crystal & space group & system & functional & band gap of the r2SCAN+U run from which G0W0 starts [eV] \\
\hline
orthorhombic Sr₃Fe₂O₅ & #71 & start: r²SCAN+U & DFT (r2SCAN+U) & 1.35 \\